First-principles data

Q: What does PBEsol+DMFT give for RuPt2AgCu4 [R-3m, No. 166] (biaxially strained by +1% in the (11-20) plane)?
A: The electronic heat capacity coefficient γ is 31.176 mJ/(mol K²).

Task: estimate the DFT-r2SCAN result for LaPdAs [P63/mmc, No. 194].
Answer: vibrational entropy (50 K) 18.9 J/(mol K), vibrational entropy (100 K) 51.6 J/(mol K), vibrational entropy (200 K) 96.6 J/(mol K), vibrational entropy (298 K) 125.1 J/(mol K), vibrational entropy (600 K) 176.7 J/(mol K) and vibrational entropy (1000 K) 214.5 J/(mol K)

Q: What does DFT-r2SCAN give for GdRuIrSi2 [I-4m2, No. 119]?
A: The energy above hull is 0.0 meV/atom, the cohesive energy is 6.44 eV/atom, the states at Fermi level is 0.31 per eV per atom, the unenhanced Sommerfeld coefficient is 3.65 mJ/(mol K²), the density is 10.12 g/cm³ and the formation energy with spin-orbit coupling is -1.076 eV/atom.

Task: estimate the DFT-r2SCAN result for Y3Rh4B4C3 [I4/mmm].
Answer: energy above hull 29 meV/atom, cohesive energy 6.49 eV/atom, states at Fermi level 0.33 per eV per atom, unenhanced Sommerfeld coefficient 10.8 mJ/(mol K²) and density 7.00 g/cm³

Q: What does DFT-r2SCAN give for La7AsN5 [Cmcm]?
A: The energy above hull is 9 meV/atom, the cohesive energy is 5.64 eV/atom, the states at Fermi level is 0.28 per eV per atom, the unenhanced Sommerfeld coefficient is 8.7 mJ/(mol K²) and the density is 6.81 g/cm³.

Q: What does DFT-r2SCAN give for Sc5Rh4Zn [P4/mmm, No. 123]?
A: The energy above hull is 1 meV/atom, the cohesive energy is 5.28 eV/atom, the states at Fermi level is 0.34 per eV per atom, the unenhanced Sommerfeld coefficient is 7.9 mJ/(mol K²) and the density is 6.89 g/cm³.

Task: estimate the r2SCAN, harmonic, at constant volume result for LaAuGe [P63mc, No. 186] (element: Au).
Answer: harmonic heat capacity at 298 K by r2SCAN 72.9 J/(mol K)

Q: What does DFT-r2SCAN give for Sc2Rh2GaAl3 [Cm, No. 8]?
A: The energy above hull is 74 meV/atom, the cohesive energy is 4.92 eV/atom, the states at Fermi level is 0.58 per eV per atom, the unenhanced Sommerfeld coefficient is 11.04 mJ/(mol K²) and the density is 5.49 g/cm³.